First-principles data

With r2SCAN meta-GGA, we obtain for La<sub>2</sub>YSi<sub>2</sub> (space group P4/mbm, tetragonal) an energy above the ground-state hull of 0.0 meV/atom, an atomization energy per atom of 5.02 eV atom⁻¹, a DOS at the Fermi level of 0.62 per eV per atom, a band-structure Sommerfeld coefficient γ<sub>band</sub> of 7.25 mJ/(mol K²) and a crystallographic density D<sub>x</sub> of 5.19 g/cm³. With r2SCAN meta-GGA, we obtain for SrZn2 (space group I41/amd) an energy above the ground-state hull of 0.0 meV/atom, an atomization energy per atom of 1.82 eV atom⁻¹, a DOS at the Fermi level of 0.75 per eV per atom, a band-structure Sommerfeld coefficient γ<sub>band</sub> of 5.28 mJ/(mol K²) and a crystallographic density D<sub>x</sub> of 4.77 g/cm³. With r2SCAN meta-GGA, we obtain for La<sub>2</sub>CoPdC (space group P4/mmm, tetragonal) an energy above the ground-state hull of 39 meV/atom, an atomization energy per atom of 5.30 eV atom⁻¹, a DOS at the Fermi level of 0.46 per eV per atom, a band-structure Sommerfeld coefficient γ<sub>band</sub> of 5.40 mJ/(mol K²) and a crystallographic density D<sub>x</sub> of 7.35 g/cm³. With r2SCAN meta-GGA, we obtain for SrMg<sub>2</sub>Rh<sub>2</sub>B (space group P4/mmm, tetragonal) an energy above the ground-state hull of 67 meV/atom, an atomization energy per atom of 4.13 eV atom⁻¹, a DOS at the Fermi level of 0.45 per eV per atom, a band-structure Sommerfeld coefficient γ<sub>band</sub> of 6.36 mJ/(mol K²) and a crystallographic density D<sub>x</sub> of 5.22 g/cm³. Calculations on Cr2IrB2 (space group Cmcm) with r2SCAN meta-GGA yield an energy above the ground-state hull of 2 meV/atom, an atomization energy per atom of 5.67 eV atom⁻¹, a DOS at the Fermi level of 0.38 per eV per atom, a band-structure Sommerfeld coefficient γ<sub>band</sub> of 4.50 mJ/(mol K²), a crystallographic density D<sub>x</sub> of 10.61 g/cm³ and a formation energy per atom including spin-orbit coupling of -0.370 eV atom⁻¹. Calculations on LaZr<sub>2</sub>Zn (space group P4mm, tetragonal) with r2SCAN meta-GGA yield an energy above the ground-state hull of 108 meV/atom, an atomization energy per atom of 4.26 eV atom⁻¹, a DOS at the Fermi level of 1.15 per eV per atom, a band-structure Sommerfeld coefficient γ<sub>band</sub> of 10.84 mJ/(mol K²) and a crystallographic density D<sub>x</sub> of 6.60 g/cm³. With r2SCAN meta-GGA, we obtain for SrIrPdGaSn (space group P4/nmm, tetragonal) an energy above the ground-state hull of 47 meV/atom, an atomization energy per atom of 4.49 eV atom⁻¹, a DOS at the Fermi level of 0.53 per eV per atom, a band-structure Sommerfeld coefficient γ<sub>band</sub> of 6.25 mJ/(mol K²), a crystallographic density D<sub>x</sub> of 8.99 g/cm³ and a formation energy per atom including spin-orbit coupling of -0.649 eV atom⁻¹. With r2SCAN meta-GGA, we obtain for V<sub>6</sub>CrGa (space group Pm-3, cubic) an energy above the ground-state hull of 32 meV/atom, an atomization energy per atom of 4.41 eV atom⁻¹, a DOS at the Fermi level of 0.76 per eV per atom, a band-structure Sommerfeld coefficient γ<sub>band</sub> of 14.24 mJ/(mol K²) and a crystallographic density D<sub>x</sub> of 6.71 g/cm³. Calculations on LaMg<sub>2</sub>Ni<sub>2</sub> (space group C2/m, monoclinic) with r2SCAN meta-GGA yield an energy above the ground-state hull of 13 meV/atom, an atomization energy per atom of 3.53 eV atom⁻¹, a DOS at the Fermi level of 0.59 per eV per atom, a band-structure Sommerfeld coefficient γ<sub>band</sub> of 6.90 mJ/(mol K²) and a crystallographic density D<sub>x</sub> of 4.97 g/cm³. Calculations on Sr<sub>2</sub>Ca<sub>3</sub>Au<sub>2</sub> (space group C2/m, monoclinic) with r2SCAN meta-GGA yield an energy above the ground-state hull of 23 meV/atom, an atomization energy per atom of 2.91 eV atom⁻¹, a DOS at the Fermi level of 0.77 per eV per atom, a band-structure Sommerfeld coefficient γ<sub>band</sub> of 12.67 mJ/(mol K²), a crystallographic density D<sub>x</sub> of 4.71 g/cm³ and a formation energy per atom including spin-orbit coupling of -0.535 eV atom⁻¹. Calculations on La<sub>4</sub>FeBi<sub>2</sub> (space group I4/mmm, tetragonal) with r²SCAN+rVV10 yield an energy above the ground-state hull of 116 meV/atom, an atomization energy per atom of 4.53 eV atom⁻¹, a DOS at the Fermi level of 0.68 per eV per atom, a band-structure Sommerfeld coefficient γ<sub>band</sub> of 11.20 mJ/(mol K²), a crystallographic density D<sub>x</sub> of 7.80 g/cm³ and a formation energy per atom including spin-orbit coupling of -0.665 eV atom⁻¹. With r2SCAN meta-GGA, we obtain for Zr<sub>4</sub>SiTe<sub>2</sub> (space group I4/mcm, tetragonal) an energy above the ground-state hull of 33 meV/atom, an atomization energy per atom of 5.50 eV atom⁻¹, a DOS at the Fermi level of 0.61 per eV per atom, a band-structure Sommerfeld coefficient γ<sub>band</sub> of 10.01 mJ/(mol K²), a crystallographic density D<sub>x</sub> of 6.86 g/cm³ and a formation energy per atom including spin-orbit coupling of -0.929 eV atom⁻¹. With r²SCAN+rVV10, we obtain for BaCaAuTe<sub>3</sub> (space group Cmcm, orthorhombic) an energy above the ground-state hull of 92 meV/atom, an atomization energy per atom of 3.91 eV atom⁻¹, a DOS at the Fermi level of 0.53 per eV per atom, a band-structure Sommerfeld coefficient γ<sub>band</sub> of 7.44 mJ/(mol K²), a crystallographic density D<sub>x</sub> of 6.52 g/cm³ and a formation energy per atom including spin-orbit coupling of -1.284 eV atom⁻¹. With r2SCAN meta-GGA, we obtain for Zr<sub>3</sub>TaCo<sub>8</sub> (space group R3m, rhombohedral) an energy above the ground-state hull of 66 meV/atom, an atomization energy per atom of 5.40 eV atom⁻¹, a DOS at the Fermi level of 0.73 per eV per atom, a band-structure Sommerfeld coefficient γ<sub>band</sub> of 20.6 mJ/(mol K²), a crystallographic density D<sub>x</sub> of 9.38 g/cm³ and a formation energy per atom including spin-orbit coupling of -0.166 eV atom⁻¹. With r2SCAN meta-GGA, we obtain for MgRh<sub>3</sub>B (space group Pm-3m, cubic) an energy above the ground-state hull of 48 meV/atom, an atomization energy per atom of 5.26 eV atom⁻¹, a DOS at the Fermi level of 0.64 per eV per atom, a band-structure Sommerfeld coefficient γ<sub>band</sub> of 7.60 mJ/(mol K²) and a crystallographic density D<sub>x</sub> of 8.46 g/cm³. With r²SCAN+rVV10, we obtain for TlAg2PtBr8 (space group P-1) an energy above the ground-state hull of 74 meV/atom, an atomization energy per atom of 2.64 eV atom⁻¹, a DOS at the Fermi level of 0.24 per eV per atom, a band-structure Sommerfeld coefficient γ<sub>band</sub> of 6.8 mJ/(mol K²), a crystallographic density D<sub>x</sub> of 6.13 g/cm³ and a formation energy per atom including spin-orbit coupling of -0.408 eV atom⁻¹. With r2SCAN meta-GGA, we obtain for Sc<sub>4</sub>Bi<sub>2</sub>AsSe (space group P2/m, monoclinic) an energy above the ground-state hull of 52 meV/atom, an atomization energy per atom of 4.52 eV atom⁻¹, a DOS at the Fermi level of 0.35 per eV per atom, a band-structure Sommerfeld coefficient γ<sub>band</sub> of 6.64 mJ/(mol K²), a crystallographic density D<sub>x</sub> of 6.61 g/cm³ and a formation energy per atom including spin-orbit coupling of -1.246 eV atom⁻¹. Calculations on La<sub>6</sub>As<sub>2</sub>PCl<sub>3</sub> (space group C2/m, monoclinic) with r²SCAN+rVV10 yield an energy above the ground-state hull of 1 meV/atom, an atomization energy per atom of 5.22 eV atom⁻¹, a DOS at the Fermi level of 0.55 per eV per atom, a band-structure Sommerfeld coefficient γ<sub>band</sub> of 15.6 mJ/(mol K²) and a crystallographic density D<sub>x</sub> of 5.71 g/cm³. With r²SCAN+U, we obtain for SrTi<sub>2</sub>Nb<sub>2</sub>O<sub>6</sub> (space group P4/mmm, tetragonal) an energy above the ground-state hull of 51 meV/atom, a DOS at the Fermi level of 0.15 per eV per atom, a band-structure Sommerfeld coefficient γ<sub>band</sub> of 3.8 mJ/(mol K²) and a crystallographic density D<sub>x</sub> of 5.74 g/cm³. Calculations on IrCu<sub>4</sub>Zn<sub>5</sub> (space group P4/mmm, tetragonal) with r2SCAN meta-GGA yield an energy above the ground-state hull of 37 meV/atom, an atomization energy per atom of 3.14 eV atom⁻¹, a DOS at the Fermi level of 0.25 per eV per atom, a band-structure Sommerfeld coefficient γ<sub>band</sub> of 5.9 mJ/(mol K²), a crystallographic density D<sub>x</sub> of 10.13 g/cm³ and a formation energy per atom including spin-orbit coupling of -0.133 eV atom⁻¹. Calculations on La<sub>2</sub>CoIr<sub>3</sub>Si<sub>4</sub> (space group P-4m2, tetragonal) with r2SCAN meta-GGA yield an energy above the ground-state hull of 0.0 meV/atom, an atomization energy per atom of 6.27 eV atom⁻¹, a DOS at the Fermi level of 0.37 per eV per atom, a band-structure Sommerfeld coefficient γ<sub>band</sub> of 8.6 mJ/(mol K²), a crystallographic density D<sub>x</sub> of 9.79 g/cm³ and a formation energy per atom including spin-orbit coupling of -0.998 eV atom⁻¹. Calculations on HfCo<sub>4</sub>Ni (space group F-43m, cubic) with r2SCAN meta-GGA yield an energy above the ground-state hull of 97 meV/atom, an atomization energy per atom of 5.11 eV atom⁻¹, a DOS at the Fermi level of 1.15 per eV per atom, a band-structure Sommerfeld coefficient γ<sub>band</sub> of 16.26 mJ/(mol K²), a crystallographic density D<sub>x</sub> of 10.56 g/cm³ and a formation energy per atom including spin-orbit coupling of -0.130 eV atom⁻¹. Calculations on BaSr2Ga4 (space group Immm) with r2SCAN meta-GGA yield an energy above the ground-state hull of 31 meV/atom, an atomization energy per atom of 2.94 eV atom⁻¹, a DOS at the Fermi level of 0.75 per eV per atom, a band-structure Sommerfeld coefficient γ<sub>band</sub> of 12.39 mJ/(mol K²) and a crystallographic density D<sub>x</sub> of 4.63 g/cm³. Calculations on Mg<sub>4</sub>Pd<sub>15</sub>Cu (space group P4/mmm, tetragonal) with r2SCAN meta-GGA yield an energy above the ground-state hull of 14 meV/atom, an atomization energy per atom of 3.99 eV atom⁻¹, a DOS at the Fermi level of 0.97 per eV per atom, a band-structure Sommerfeld coefficient γ<sub>band</sub> of 46.0 mJ/(mol K²) and a crystallographic density D<sub>x</sub> of 9.74 g/cm³. Calculations on Sc2Zr2SbAs (space group I4mm) with r2SCAN meta-GGA yield an energy above the ground-state hull of 61 meV/atom, an atomization energy per atom of 5.07 eV atom⁻¹, a DOS at the Fermi level of 0.98 per eV per atom, a band-structure Sommerfeld coefficient γ<sub>band</sub> of 13.80 mJ/(mol K²), a crystallographic density D<sub>x</sub> of 6.05 g/cm³ and a formation energy per atom including spin-orbit coupling of -0.927 eV atom⁻¹. With r2SCAN meta-GGA, we obtain for La<sub>4</sub>B<sub>3</sub>C<sub>4</sub> (space group P2/m, monoclinic) an energy above the ground-state hull of 17 meV/atom, an atomization energy per atom of 6.33 eV atom⁻¹, a DOS at the Fermi level of 0.18 per eV per atom, a band-structure Sommerfeld coefficient γ<sub>band</sub> of 4.6 mJ/(mol K²) and a crystallographic density D<sub>x</sub> of 5.62 g/cm³. Calculations on Y2NiSn2 (space group C2/m) with r2SCAN meta-GGA yield an energy above the ground-state hull of 19 meV/atom, an atomization energy per atom of 4.63 eV atom⁻¹, a DOS at the Fermi level of 0.62 per eV per atom, a band-structure Sommerfeld coefficient γ<sub>band</sub> of 7.25 mJ/(mol K²), a crystallographic density D<sub>x</sub> of 6.78 g/cm³ and a formation energy per atom including spin-orbit coupling of -0.749 eV atom⁻¹. Calculations on Hf<sub>3</sub>NiRh<sub>2</sub>Al<sub>3</sub> (space group P-62m, hexagonal) with r2SCAN meta-GGA yield an energy above the ground-state hull of 0.0 meV/atom, an atomization energy per atom of 5.88 eV atom⁻¹, a DOS at the Fermi level of 0.56 per eV per atom, a band-structure Sommerfeld coefficient γ<sub>band</sub> of 11.97 mJ/(mol K²), a crystallographic density D<sub>x</sub> of 9.95 g/cm³ and a formation energy per atom including spin-orbit coupling of -0.839 eV atom⁻¹. With r2SCAN meta-GGA, we obtain for ScMgIrPt (space group F-43m) an energy above the ground-state hull of 59 meV/atom, an atomization energy per atom of 5.59 eV atom⁻¹, a DOS at the Fermi level of 0.26 per eV per atom, a band-structure Sommerfeld coefficient γ<sub>band</sub> of 2.44 mJ/(mol K²), a crystallographic density D<sub>x</sub> of 11.83 g/cm³ and a formation energy per atom including spin-orbit coupling of -0.934 eV atom⁻¹. Calculations on Ca<sub>3</sub>ZnGe<sub>2</sub> (space group Pnma, orthorhombic) with r2SCAN meta-GGA yield an energy above the ground-state hull of 35 meV/atom, an atomization energy per atom of 3.22 eV atom⁻¹, a DOS at the Fermi level of 0.27 per eV per atom, a band-structure Sommerfeld coefficient γ<sub>band</sub> of 3.84 mJ/(mol K²) and a crystallographic density D<sub>x</sub> of 3.61 g/cm³. Calculations on Zr<sub>9</sub>Co<sub>2</sub>P<sub>4</sub> (space group P4/mbm, tetragonal) with r2SCAN meta-GGA yield an energy above the ground-state hull of 3 meV/atom, an atomization energy per atom of 5.97 eV atom⁻¹, a DOS at the Fermi level of 0.58 per eV per atom, a band-structure Sommerfeld coefficient γ<sub>band</sub> of 20.6 mJ/(mol K²) and a crystallographic density D<sub>x</sub> of 6.57 g/cm³. Calculations on NbPd<sub>4</sub>Ge (space group C2/c, monoclinic) with r2SCAN meta-GGA yield an energy above the ground-state hull of 93 meV/atom, an atomization energy per atom of 4.84 eV atom⁻¹, a DOS at the Fermi level of 0.55 per eV per atom, a band-structure Sommerfeld coefficient γ<sub>band</sub> of 7.80 mJ/(mol K²) and a crystallographic density D<sub>x</sub> of 10.76 g/cm³.